r2SCAN meta-GGA predicts that Al4SiO8 (C2/m) has a unit cell volume of 247.0 Å³ and a number of formula units Z of 2.
r2SCAN meta-GGA predicts that CaNb<sub>2</sub>O<sub>4</sub> (Pnma) has a unit cell volume (28 atoms) of 319.8 Å³.
r2SCAN+D3(BJ)+SOC gives Ba<sub>2</sub>CdB<sub>2</sub>O<sub>6</sub> (C2/m) a unit cell volume of 296.3 Å³, a number of formula units Z of 2 and a volume per atom of 13.47 Å³.
HSE06 hybrid DFT predicts that TiMoRu (P4/nmm) has a unit cell volume (6 atoms) of 88.67 Å³.
BEEF-vdW gives Ti<sub>2</sub>Fe<sub>4</sub>AlSb (P4/mmm) a unit cell volume of 104.0 Å³ and a number of atoms in the cell of 8.
r2SCAN meta-GGA gives TiTa<sub>3</sub>N<sub>4</sub> (P-6m2) a unit cell volume (8 atoms) of 84.24 Å³ and a volume per atom of 10.53 Å³.
PET-OMat-S (machine-learned potential) predicts that CoPt<sub>5</sub> (P-62m) has a unit cell volume of 90.52 Å³ and a number of atoms in the cell of 6.
r2SCAN meta-GGA gives Ba2Ir2ZnSn3 (Cm) a unit cell volume (Z = 2) of 415.7 Å³.